Calculated properties

Ni3Pt (space group Fm-3m) by PBE => unit-cell volume 196.8 Å³, number of atoms in the cell 16
Mg2ZnS2Se (space group Cmc2_1) by r²SCAN+D4 => unit-cell volume (24 atoms) 540.4 Å³, volume per atom 22.52 Å³
CdMg5S5Se (space group P3m1) by PET-OMAD-S (machine-learned potential) => unit-cell volume 281.7 Å³, number of atoms in the cell 12
MgHfRuPt (space group F-43m) by rSCAN => unit-cell volume 259.1 Å³, number of atoms in the cell 16
Hf4Si2AsS (space group P-6m2) by PBEsol => unit-cell volume 148.8 Å³, number of atoms in the cell 8, volume per atom 18.60 Å³
wurtsalt ZnZrN2 (space group P3m1) by PBEsol => unit-cell volume (Z = 1) 48.26 Å³
Sc6AlGaO2 (space group Fmmm) by MACE-MPA-0 (machine-learned potential) => unit-cell volume 687.1 Å³, number of atoms in the cell 40, volume per atom 17.18 Å³
Y3VO6 (space group R3) by CHGNet 0.3.0 (machine-learned potential) => unit-cell volume (hexagonal axes) 412.7 Å³, number of formula units Z 3
2H-silver nickelate (space group P6_3/mmc) by r2SCAN => unit-cell volume 90.50 Å³, number of formula units Z 2, volume per atom 11.31 Å³
Sr2Au6Sn (space group Fm-3m) by PET-MAD-S 1.6 (machine-learned potential) => unit-cell volume (36 atoms) 861.4 Å³
Li2CaO2 (space group P-3m1) by r2SCAN => unit-cell volume (Z = 1) 52.10 Å³, volume per atom 10.42 Å³
Ge3SeTe2 (space group I4/mmm) by revTPSS => unit-cell volume (Z = 2) 288.1 Å³
Mg2Mn4Fe5Ge9 (space group Cmm2) by r2SCAN => unit-cell volume 570.0 Å³, number of atoms in the cell 40, volume per atom 14.25 Å³
Y3Ga8Al3 (space group Immm) by r2SCAN => unit-cell volume (28 atoms) 523.0 Å³
Sc4Ni3PtSe14 (space group R-3m) by PBEsol => unit-cell volume (hexagonal axes) 1339 Å³, number of atoms in the cell 66, volume per atom 20.29 Å³
AlIn3Se4 (space group Pm-3m) by HSE06 => unit-cell volume 191.4 Å³, number of atoms in the cell 8, volume per atom 23.93 Å³